DFT results

HfFeInAl4 in P4/mmm by DFT (r2SCAN) => cell volume V (7 atoms) 118.3 Å³
NiGaGe in P4/nmm by DFT (r2SCAN) => cell volume V 86.68 Å³, number of atoms in the cell 6, volume per atom 14.45 Å³
Tl3In3Se2S4 in C2/m by DFT (r2SCAN) => cell volume V (Z = 2) 606.0 Å³, volume per atom 25.25 Å³
Sc6SeS5 in C2/m by DFT (r2SCAN) => cell volume V 435.1 Å³, number of formula units Z 2
Li3CuO2 in P42/mcm by DFT (r2SCAN) => cell volume V (12 atoms) 110.4 Å³
LaCoNiAs2 in F222 by MACE-MPA-0 (machine-learned potential) => cell volume V (Z = 4) 346.0 Å³, volume per atom 17.30 Å³
CdFe3N4 in Pc by MACE-MPA-0 (machine-learned potential) => cell volume V 177.6 Å³, number of atoms in the cell 16
RuCo2NiAl4 in P4/mmm by SevenNet-0 (machine-learned potential) => cell volume V (Z = 1) 98.27 Å³
Nb3Se5Cl7 in P21/m by DFT (r2SCAN) => cell volume V 810.3 Å³, number of formula units Z 2, volume per atom 27.01 Å³
Tb2MgNi6Al9 in P6/mmm by DFT (r2SCAN) => cell volume V (18 atoms) 275.8 Å³
Ca2Ru3IrSi4 in P42/mcm by DFT (r2SCAN) => cell volume V (Z = 2) 336.2 Å³
W4RuIr3 in Fmm2 by PET-OMAD-S (machine-learned potential) => cell volume V 469.3 Å³, number of formula units Z 4
Sr3Cr2W2O12 in Pn-3m by r²SCAN+U => cell volume V 468.9 Å³, number of atoms in the cell 38
Ga2HfO5 in Cmcm by DFT (r2SCAN) => cell volume V 382.7 Å³, number of atoms in the cell 32
Mn6Ge2P in P-62m by MACE-MPA-0 (machine-learned potential) => cell volume V 116.3 Å³, number of formula units Z 1
Ca2RuNi2 in Immm by DFT (PBEsol) => cell volume V 180.7 Å³, number of formula units Z 2
ordered Sc0.5Ga0.5N in P3m1 by PET-MAD-S 1.6 (machine-learned potential) => cell volume V (4 atoms) 51.50 Å³, volume per atom 12.87 Å³
AgMnO2 in C2/m by DFT (r2SCAN) => cell volume V 99.84 Å³, number of atoms in the cell 8, volume per atom 12.48 Å³
α-zinc phosphide in P42/nmc by DFT (r2SCAN) => cell volume V (40 atoms) 730.8 Å³
KSi2O3N in P6322 by DFT (r2SCAN) => cell volume V (14 atoms) 192.9 Å³, volume per atom 13.78 Å³
Sb(SO4)Cl in Cc by DFT (r2SCAN) => cell volume V 488.9 Å³, number of formula units Z 4
SnGeSi10 in Cm by PET-OMAD-S (machine-learned potential) => cell volume V 509.0 Å³, number of atoms in the cell 24
AuPd2Ge in Fm-3m by PET-OMat-S (machine-learned potential) => cell volume V 260.2 Å³, number of formula units Z 4
Mg2Hf5N8 in C2/m by DFT (r2SCAN) => cell volume V 362.1 Å³, number of atoms in the cell 30